When monoclinic BiCuMgS3 (space group P21/m) is calculated with r2SCAN, the theoretical SOC-corrected minimum direct gap is 0.17 eV.
When orthorhombic Cu3VTe2Se2 (space group Cmm2) is calculated with r2SCAN, the theoretical SOC-corrected minimum direct gap is 1.11 eV.
We ran r²SCAN+rVV10 on monoclinic Pb(NH3)2Cl2 (space group C2/m) and found that its theoretical SOC-corrected minimum direct gap is 3.47 eV.
When Zr2Ni2GaBi (space group I-42d) is calculated with r2SCAN, the theoretical SOC-corrected minimum direct gap is 0.62 eV.
When orthorhombic Rb2LiGeI5 (space group Cmc21) is calculated with r²SCAN+rVV10, the theoretical SOC-corrected minimum direct gap is 2.28 eV.
When Ac2AsO2 (space group P-1) is calculated with r2SCAN, the theoretical SOC-corrected minimum direct gap is 1.27 eV.
We ran r2SCAN on triclinic PbInF4 (space group P-1) and found that its theoretical SOC-corrected minimum direct gap is 2.83 eV.
When monoclinic InHfF5 (space group P21/c) is calculated with r2SCAN, the theoretical SOC-corrected minimum direct gap is 3.57 eV.
We ran r²SCAN+rVV10 on monoclinic Ca4AsTe2Cl (space group P2/m) and found that its theoretical SOC-corrected minimum direct gap is 1.12 eV.
When RbAuSiH6 (space group P1) is calculated with r2SCAN, the theoretical SOC-corrected minimum direct gap is 4.21 eV.
We ran r2SCAN on KPaV2O8 (space group P-3m1) and found that its theoretical SOC-corrected minimum direct gap is 3.44 eV.
We ran r²SCAN+rVV10 on KTlBr4 (space group Pnna) and found that its theoretical SOC-corrected minimum direct gap is 1.96 eV.
When triclinic C8H7IO2Ru (space group P-1) is calculated with r²SCAN+rVV10, the theoretical SOC-corrected minimum direct gap is 2.46 eV.
We ran r²SCAN+rVV10 on rhombohedral Cs3K2AuAs2 (space group R-3m) and found that its theoretical SOC-corrected minimum direct gap is 1.37 eV.
When orthorhombic SrPbSiO4 (space group P212121) is calculated with r2SCAN, the theoretical SOC-corrected minimum direct gap is 3.82 eV.
When C5H7I3N2 (space group P-1) is calculated with r²SCAN+rVV10, the theoretical SOC-corrected minimum direct gap is 1.80 eV.
When monoclinic Tl2RaBr8 (space group C2/m) is calculated with r²SCAN+rVV10, the theoretical SOC-corrected minimum direct gap is 1.68 eV.
We ran r²SCAN+rVV10 on monoclinic InTeS (space group P21/c) and found that its theoretical SOC-corrected minimum direct gap is 0.65 eV.
When monoclinic TlTaO4 (space group P2/c) is calculated with r2SCAN, the theoretical SOC-corrected minimum direct gap is 2.94 eV.
When monoclinic Rb2ZrW3O12 (space group C2) is calculated with r2SCAN, the theoretical SOC-corrected minimum direct gap is 3.38 eV.
We ran r²SCAN+rVV10 on orthorhombic Re2O5(SO4)2 (space group Pba2) and found that its theoretical SOC-corrected minimum direct gap is 2.73 eV.
When cubic AcAs (space group Fm-3m) is calculated with r²SCAN+rVV10, the theoretical SOC-corrected minimum direct gap is 0.22 eV.
When CsAcHgS3 (space group P21/m) is calculated with r²SCAN+rVV10, the theoretical SOC-corrected minimum direct gap is 2.01 eV.